DFT results

- yttrium copper telluride (Y4CuTe4) [Pnma, no. 62]: r²SCAN volume of the conventional unit cell (36 atoms) 1017 Å³
- cadmium manganese selenide (Cd3MnSe4) [Pmm2, no. 25]: MACE-MPA-0 (machine-learned potential) unit-cell volume (Z = 1) 233.8 Å³
- Ti2TaNbSe8 [Cm]: GFN1-xTB (tight binding) unit cell volume 519.0 Å³, number of formula units Z 2
- Sr2NiWO6 [I4/m]: PET-OMat-S (machine-learned potential) volume of the conventional unit cell (20 atoms) 255.8 Å³, volume per atom 12.79 Å³